Simulation summary

Calculations on TaPdSe5 (Cmcm) with r²SCAN+rVV10 yield a reflectivity (450 nm) of 42 %, a reflectivity (550 nm) of 47 %, a reflectivity (633 nm) of 49 % and a reflectivity (650 nm) of 50 %.